Calculated properties

r2SCAN meta-GGA gives Hf11Ni8Si6W75 metallic glass (remark: a learned potential made the glass; some cells are partly ordered) a density of 16.7 g/cm³.
r2SCAN meta-GGA gives Ba1 Co4 N2 (P-1) a density of 6.54 g/cm³, an energy above competing phases of 224 meV/atom, a cohesive energy of 4.43 eV/atom and a states at Fermi level of 0.62 per eV per atom.
r2SCAN meta-GGA predicts that Cr1 Si2 V5 (P-4m2) has a density of 6.00 g/cm³.
r2SCAN meta-GGA gives Ca1 Pd1 Sr3 (Cm) a density of 3.33 g/cm³, an energy above competing phases of 34 meV/atom and a states at Fermi level of 0.60 per eV per atom.
r²SCAN+U+rVV10 predicts that C20H28MnNa2O26 (C2/m) has a density of 1.82 g/cm³.
As measured, V3O5 (P2/c) has a density of 4.76 g/cm³ (Magnéli phase). r²SCAN+U predicts that V3O5 (P2/c) has a density of 4.69 g/cm³ and an energy above competing phases of -12 meV/atom.
r2SCAN meta-GGA predicts that Ac3 Al1 O6 (Cmc2_1) has a density of 7.81 g/cm³, an energy above competing phases of 25 meV/atom and a cohesive energy of 6.69 eV/atom.
r2SCAN meta-GGA predicts that Li2Pr2Ge3 (Cmcm) has a density of 5.80 g/cm³, an energy above competing phases of -8 meV/atom and a states at Fermi level of 0.16 per eV per atom.